First-principles data

non-crystalline Ge18As27Se55 / r2SCAN+rVV10 (remark: a learned potential made the glass) / mean Born charge (As): 1.02 e / mean Born charge (Ge): 2.36 e / mean Born charge (Se): -1.26 e
amorphous Zr72Si28 oxide / r2SCAN+rVV10 (remark: a learned potential made the glass) / mean Born charge (O): -2.31 e / mean Born charge (Si): 3.56 e / mean Born charge (Zr): 5.01 e